Calculated properties

10^18.9 cm⁻³ Ag-doped SnSe from growth at 475 °C and anion share 1 | VASP (PBEsol with hybrid band edges) | log₁₀ of the hole density in cm⁻³: 19.10 | acceptor level E_A: 0.00916 eV | compensating charge density (log10 of the value in cm⁻³): 15.99 | dopant chemical potential relative to saturation: -0.0407 eV